{"compound": "Y2HfRh3", "space_group": "P-3m1", "method": "r2SCAN", "N_4d(E_F) of Y in states/(eV·Y atom)": 0.33, "N_5d(E_F) of Hf in states/(eV·Hf atom)": 0.55, "N_4d(E_F) of Rh in states/(eV·Rh atom)": 0.56}
{"compound": "Ca₆ZrSe₈", "space_group": "Fm-3m", "system": "temp. 600 K", "method": "r2SCAN+rVV10", "phononic part of the thermal conductivity [W/(m K)]": 2.4, "lattice thermal conductivity κ_l in the absence of isotopic disorder [W/(m K)]": 2.4, "κ_lat (grain size 100 nm) [W/(m K)]": 1.9, "lattice heat diffusivity [mm²/s]": 1.6, "constant-volume heat capacity [MJ/(m³ K)]": 1.52, "heat-capacity-weighted anharmonic phonon linewidth as a percentage of frequency": 2.8}
{"compound": "Zr₆PtC₄", "space_group": "Cmcm", "method": "r2SCAN", "plasma energy [eV]": 2.86, "square root of the mean-square Fermi velocity [×10⁵ m/s]": 3.98, "figure of merit ρ_0λ [×10⁻¹⁶ Ω m²]": 26.2, "minimum plasma frequency [eV]": 1.65, "maximum plasma frequency [eV]": 3.86, "resistivity × MFP along the best axis [×10⁻¹⁶ Ω m²]": 15.0}
{"compound": "BaScPuO₆", "space_group": "P-31c", "method": "r2SCAN", "net magnetic moment μ [μ_B/atom]": 0.1}
{"compound": "Nb4W3", "system": "(0001) film, about 13 Å thick ({111} on the underlying cubic axes), with Cr for the outermost W", "method": "HSE06", "WF [eV]": 4.2}
{"compound": "TlH₂SCl", "space_group": "Pmma", "method": "r2SCAN+rVV10", "mean Tl Bader volume [Å3]": 32.1, "mean H Bader volume [Å3]": 6.0, "mean S Bader volume [Å3]": 31.1, "mean Cl Bader volume [Å3]": 31.8}
{"compound": "Bi₂GeO₅", "space_group": "Cm", "method": "r2SCAN", "formation energy [eV/atom]": -1.4}
{"compound": "Sr₆SeTeS₄", "space_group": "C2", "method": "HSE06", "formation energy [eV/atom]": -2.2}